Computed values

Task: estimate the r²SCAN+rVV10 result for Ta4Mo3Te14 (#190).
Answer: magnetic moment per atom 0.00 μB per atom

Q: What does r²SCAN+rVV10 give for InTiTe2 (#160)?
A: The product of resistivity and electron mean free path along the least favourable axis is 176 ×10⁻¹⁶ Ω m².

Task: estimate the r2SCAN meta-GGA result for Nb2O3 (#15) (at 300 K).
Answer: third- to second-order force ratio F3/F2 in percent at classical thermal displacements 13, four-phonon share of heat-carrying phonon scattering in per cent 1 and 100 × κC/(κP + κC) 1

Q: What does r2SCAN meta-GGA give for Sc3Ti2TaN6 (#12)?
A: The average net Bader charge per Sc atom is 1.77 e, the average net Bader charge per Ti atom is 1.85 e, the average net Bader charge per Ta atom is 2.25 e and the average net Bader charge per N atom is -1.88 e.

Task: estimate the r2SCAN meta-GGA result for Li2Tl2ThS4 (#12).
Answer: effective mass of holes at 17° to the ab-plane normal 0.35 m_e, mh* along b 0.71 m_e and valence-band hole effective mass at an angle of 17° to a 0.97 m_e

Q: What does SCAN+rVV10 give for CuAlSeTe (I212121)?
A: The volume per atom is 24.0 A^3/atom.

Q: What does r2SCAN meta-GGA give for ZrVP (#62)?
A: The lowest principal value of ρe-ph at 300 K from r2SCAN with any correction for spin-orbit interaction is 39.94 micro-ohm cm.

Q: What does r²SCAN with HSE06 band edges give for N on O's site in NaY(PO4)F (C2/m) (site 8j at 0.19 0.32 0.65)?
A: The number of unpaired electrons in the +2 charge state is 1, the number of unpaired electrons in the +1 charge state is 0.00, the number of unpaired electrons in the 0 charge state is 1 and the number of unpaired electrons in the -1 charge state is 0.00.